Calculated properties

* trigonal ZnCoO₂ [P3m1]: r2SCAN+U net moment 0.00 μB per formula unit
* orthorhombic Nb₂BeBP [Pmm2]: r2SCAN net moment 0.00 μB per formula unit
* TiFeB2 [Amm2]: SCAN (remark: another spin order may be lower) net moment 1.96 μB per formula unit
* Tl3CdSbO5 [P-1]: r2SCAN+rVV10 net moment 0.00 μB per formula unit